Simulation summary

formula  symmetry  method  result
film of NdCd (110) [Pm-3m] on GdScO3 (100) [Pnma]  -  r2SCAN+rVV10  d_min (film–substrate) 2.27 angstrom; interface dipole 0.64 eV
Cu4NbIn  F-43m  SCAN  density of electronic states g(E) within roughly 0.2 eV on either side of the Fermi level 0.439 states/eV per atom; near-E_F spin polarization 76.85 %; largest local magnetic moment (spin contribution) 1.320 μ_B